Calculated properties

DFT (r2SCAN) gives MnMoN2 (space group Pbcm) an energy above hull of 11 meV/atom, a cohesive energy of 5.24 eV/atom and a density of 7.39 g/cm³.